Computed values

[r2SCAN meta-GGA] CaAu4Si2 [#65]: real part of the dielectric function at 633 nm = -4.7, imaginary part of the dielectric constant at a wavelength of 633 nm = 15
[r2SCAN meta-GGA] PrAuIn [#189]: Pr 5d partial density of states at the Fermi level per eV per Pr atom = 0.72, Au 5d partial density of states at the Fermi level per eV per Au atom = 0.064, In 5s partial density of states at the Fermi level per eV per In atom = 0.022, In 5p partial density of states at the Fermi level per eV per In atom = 0.43